Calculated properties

The (20-1) face of MgLi3GeP3 (Cc) was studied in DFT-r2SCAN, where its surface energy equals 0.72 J/m2.
ordered Si0.75Sn0.25 (Fm-3m) was studied in SevenNet-l3i5 (machine-learned potential), where its volume equals 18.3 Å³/atom.
Ru2SO6 (P-1) was studied in r2SCAN+rVV10, where its formation energy equals -1.16 eV/atom.
Within DFT-r2SCAN, Tl2Eu (P63/mmc) (remark: metallic, and in good metals electrons carry most of the heat) is found to have an electronic thermal conductivity by Wiedemann Franz at 300 K (PBEsol) of 13 W/(m K), a bulk over shear modulus of 1.67, a longitudinal sound speed of 2.55 km/s, a transverse sound speed of 1.47 km/s, a mean sound speed of 1.63 km/s, a Debye temperature of 156 K and a minimum lattice thermal conductivity of 0.32 W/(m K).
O on As's site in B6As (R-3m) was studied in r2SCAN with HSE06 band edges, where its emission width at 300 K (hole capture at charge -1) equals 0.36 eV.
A neutral Ni vacancy (site 3 of 3) in WNi7 (P-6m2) (24-atom cell, W-rich) was studied in DFT-HSE06 (remark: doubtful: it includes the strain energy of another functional's geometry), where its formation energy equals 1.83 eV.
thortveitite (scandium pyrosilicate) (C2/m) (-0.5% uniaxial deformation along [001]) was studied in DFT-r2SCAN, where its calculated smallest direct gap equals 5.136 eV.
Within DFT-r2SCAN, PtCo2 (Cmcm) is found to have an interband ε2 (0.5 eV) of 55, an interband ε2 (0.75 eV) of 49, an interband ε2 (1 eV) of 45, an interband ε2 (1.25 eV) of 47, an interband ε2 (1.5 eV) of 48 and an interband ε2 (2 eV) of 30.
Within r2SCAN+rVV10, FrBrCl (I4/mmm) is found to have a volume of 41.6 Å³/atom.
Within DFT (LDA), PbSc (Cmcm) is found to have a lowest optical phonon at the zone centre (negative if imaginary) of 42.99 cm⁻¹.
Within r2SCAN+rVV10, amorphous 37.9Ta2O5-62.1HfO2 (mol%) (remark: a learned potential made the glass) is found to have a density of 8.32 g/cm³.
K3SiS3 (C2/m) was studied in r2SCAN+rVV10, where its shear modulus equals 16.0 GPa, its Young's modulus equals 39.9 GPa, its Poisson ratio equals 0.25, its density equals 2.14 g/cm³, its hydrostatic bulk modulus equals 26.0 GPa and its universal anisotropy index equals 0.43.
Within DFT-r2SCAN, a random alloy of Hf3.75Y1.25Ge4 (Pnma) (remark: The cell didn't keep the structure that is given, since it was strained by 7%, so its values are those of a distorted form) is found to have a volume of 19.8 Å³/atom.
Sn3SeS2 (Immm) was studied in r2SCAN+rVV10, where its sunlight absorbed by an opaque piece equals 45 %, its daylight through a 10 nm film equals 12 %, its width of hyperbolic range equals 0.00 eV and its mean interband ε2 from 800 to 2500 nm equals 19.
Within DFT-r2SCAN, PtCoSi4 (P4/mmm) is found to have an interband ε2 (3 eV) of 10 and an interband ε2 (5 eV) of 12.
CaSb2F12 (C2) was studied in r2SCAN and r2SCAN+rVV10 (remark: signs depend on the cell's orientation), where its ions' part of the Pockels coefficient (r61) equals -0.52 pm/V, its ions' part of the Pockels coefficient (r22) equals 0.44 pm/V, its ions' part of the Pockels coefficient (r12) equals -0.41 pm/V, its ions' part of the Pockels coefficient (r41) equals 0.11 pm/V, its ions' part of the Pockels coefficient (r52) equals -0.10 pm/V and its ions' part of the Pockels coefficient (r32) equals -0.07 pm/V.